Simulation summary

Q: What does r²SCAN give for cesium gold oxide (CsAu3O2) (P-3m1, trigonal)?
A: The unit cell volume (Z = 1) is 156.9 Å³ and the volume per atom is 26.15 Å³.

Q: What does r²SCAN give for Mn2Pd3 intermetallic (I4/mmm, tetragonal)?
A: The unit cell volume (Z = 2) is 147.6 Å³ and the volume per atom is 14.76 Å³.

Q: What does PBEsol give for AgSbTe2 (R-3m)?
A: The volume of the unit cell (hexagonal axes) is 323.4 Å³ and the number of atoms in the cell is 12.

Task: estimate the PBEsol result for ZrHf5B3N2 (P1, triclinic).
Answer: unit cell volume 152.8 Å³, number of atoms in the cell 11 and volume per atom 13.89 Å³

Q: What does SevenNet-l3i5 (machine-learned potential) give for SnGeSi2O8 (Imm2, orthorhombic)?
A: The cell volume (24 atoms) is 229.0 Å³.

Q: What does HISS give for Nb2WB6 (R-3m)?
A: The unit cell volume (hexagonal axes, Z = 3) is 239.9 Å³ and the volume per atom is 8.883 Å³.

Q: What does OFR2 give for Hf4Pd intermetallic (I4/mmm, tetragonal)?
A: The volume of the unit cell (10 atoms) is 200.8 Å³ and the volume per atom is 20.08 Å³.

Task: estimate the PBEsol result for Co2HfSi2 (I4/mmm).
Answer: volume of the unit cell 129.7 Å³, number of formula units Z 2 and volume per atom 12.97 Å³

Q: What does LDA give for MgAg2Al intermetallic (Fm-3m, cubic)?
A: The unit cell volume (Z = 4) is 256.0 Å³.

Task: estimate the r²SCAN result for Bi2Pd (Fm-3m).
Answer: unit-cell volume 316.0 Å³, number of formula units Z 4 and volume per atom 26.33 Å³

Q: What does PBEsol give for sodium copper indium selenide (NaCuIn2Se4) (Ama2, orthorhombic)?
A: The unit cell volume is 862.6 Å³, the number of formula units Z is 4 and the volume per atom is 26.96 Å³.

Q: What does PET-OMat-S (machine-learned potential) give for zinc aluminum tin arsenide (ZnAl2SnAs4) (I-42m, tetragonal)?
A: The unit cell volume is 397.6 Å³ and the number of formula units Z is 2.

Q: What does PBEsol+D3(BJ) give for lead mercury zinc sulfide (PbHg2ZnS4) (R3m, rhombohedral)?
A: The cell volume V (hexagonal axes, 24 atoms) is 604.8 Å³.

Q: What does HISS give for calcium arsenide (CaAs2) (P2_1/m, monoclinic)?
A: The unit cell volume is 138.6 Å³, the number of formula units Z is 2 and the volume per atom is 23.10 Å³.

Task: estimate the r2SCAN+rVV10 result for Mg2CuIn intermetallic (Cmmm, orthorhombic).
Answer: unit cell volume (Z = 2) 149.6 Å³

Q: What does r²SCAN give for tungsten iron arsenide (W2Fe3As) (P6_3/mmc, hexagonal) (remark: doubtful)?
A: The unit-cell volume is 157.3 Å³ and the number of formula units Z is 2.

Task: estimate the r²SCAN result for Sc4NiPd2Zn intermetallic (R-3m, rhombohedral).
Answer: conventional cell volume (hexagonal axes, Z = 3) 419.7 Å³ and volume per atom 17.49 Å³

Task: estimate the PBEsol+D3(BJ)-ATM result for SiCO4 (Cmmm).
Answer: cell volume V (12 atoms) 88.15 Å³ and volume per atom 7.346 Å³

Task: estimate the r²SCAN result for Sm3BO3S3 (P-1, triclinic).
Answer: unit cell volume (20 atoms) 348.0 Å³ and volume per atom 17.40 Å³

Task: estimate the r²SCAN result for Hf2Fe3Ir intermetallic (P6_3/mmc, hexagonal).
Answer: unit cell volume 178.2 Å³, number of formula units Z 2 and volume per atom 14.85 Å³

Task: estimate the r2SCAN+rVV10 result for Y2Cu2MgS5 (Cmc21).
Answer: unit-cell volume (40 atoms) 798.4 Å³

Task: estimate the r2SCAN-L result for ordered MgS0.2Se0.8 (Immm, orthorhombic).
Answer: cell volume (20 atoms) 392.2 Å³

Task: estimate the r2SCAN+U result for lithium cobalt manganese oxide (Li2CoMn3O8) (R-3m, rhombohedral).
Answer: cell volume (hexagonal axes, 42 atoms) 416.6 Å³

Task: estimate the HSE06 result for manganese gallium silicide (MnGaSi) (Pnma, orthorhombic).
Answer: cell volume 143.5 Å³, number of atoms in the cell 12 and volume per atom 11.96 Å³